Simulation summary

We ran DFT (r2SCAN) on zinc blende cadmium(II) sulfide (#216) (remark: doubtful: it includes the strain energy of another functional's geometry) and found that its energy relative to wurtzite is 2.32 meV per atom.
When cubic boron monophosphide is calculated with MS2, the energy relative to wurtzite is -13.23 meV per atom.
When zinc blende boron nitride is calculated with r2SCAN+rVV10, the energy relative to wurtzite is -19.49 meV per atom.